cubic Sc2O3 in Ia-3
functional: MACE-MPA-0 (machine-learned potential)
heat of formation: -3.71 eV per atom
experimental value: formation enthalpy -1909 kJ/mol (cubic)

La5Ga4 in C2/m
functional: r²SCAN
hyperbolic bandwidth: 0.00 eV
mean interband ε″ (800–2500 nm): 41

MgTiPd2Ga2 in P-3m1
functional: r²SCAN
remark: metallic, and in good metals electrons carry most of the heat
Pugh's ratio B/G: 2.68
speed of sound (longitudinal): 4.62 km s⁻¹
sound velocity vT (shear mode): 2.31 km s⁻¹
mean sound velocity vm: 2.59 km s⁻¹
T_Debye: 306 K
minimum phonon thermal conductivity: 0.81 W m⁻¹ K⁻¹

KNaAuBi in P2_1/m
functional: r²SCAN+rVV10
nearest-neighbour Au–Bi distance: 2.76 Å
nearest-neighbour Na–Bi distance: 3.26 Å
nearest-neighbour K–Au distance: 3.46 Å

PbSn2Po3 in Immm
functional: HSE06
calculated electronic band gap: 0.00 eV

Y5SiSe4(100) in I4/m, 4.5 Å thick film
functional: HSE06
calculated electronic band gap: 0.00 eV

Ga4Sb3As in P-43m, Si_Ga
functional: r²SCAN+rVV10 with HSE06 band edges
remark: further charges may be stable
(0/+) defect level above the top of the valence band: 0.46 eV
(0/+) defect level below the bottom of the conduction band: 0.01 eV

SrCoS2O8 in C2/m
functional: r²SCAN
net magnetization: 0.25 μB per atom

wurtzite BP in P63mc
functional: r²SCAN with spin–orbit coupling
valence-band spin splitting: 0.00 meV
SOC-induced conduction-band spin splitting: 0.00 meV

In2(CN2)3 in R-3c, S_N, host decomposition products as atomic reservoirs
functional: r²SCAN with HSE06 band edges
remark: further charges may be stable
formation energy with the Fermi level at midgap: 2.04 eV

LiCoPO4 in C2/c
functional: r²SCAN+U and HSE06
frequency of the strongest IR mode: 929 cm⁻¹
integrated IR intensity (strongest peak): 1112 km/mol
IR intensity summed over all modes: 4675 km/mol
wavenumber of the highest-lying longitudinal polar phonon: 1166 cm⁻¹

YSc4Cu5 in P4/mmm
functional: r²SCAN
real permittivity ε′ at 633 nm: -2.3
ε2 at 633 nm: 7.6